r²SCAN+rVV10 gives Rb2CuTaSe4 [No. 70] an RMS atomic displacement (Ta, a axis, 298 K) of 0.094 angstrom, an rms displacement u_rms of Ta along [010] at T = 298 K of 0.120 angstrom, a root mean square atomic displacement (Ta, ∥ c, 298 K) of 0.120 angstrom, an RMS atomic displacement (Se, a axis, 298 K) of 0.123 angstrom, an rms displacement u_rms of Se along [010] at T = 298 K of 0.154 angstrom and a root mean square atomic displacement (Se, ∥ c, 298 K) of 0.150 angstrom.

r²SCAN+U gives colquiriite-type LiCaNiF6 a root mean square atomic displacement (Li, ∥ c, 298 K) of 0.142 angstrom, a √⟨u_⊥c²⟩ of Li at 298 K of 0.114 angstrom, a root mean square atomic displacement (Ca, ∥ c, 298 K) of 0.083 angstrom, a √⟨u_⊥c²⟩ of Ca at 298 K of 0.098 angstrom, a root mean square atomic displacement (Ni, ∥ c, 298 K) of 0.090 angstrom and a √⟨u_⊥c²⟩ of Ni at 298 K of 0.081 angstrom.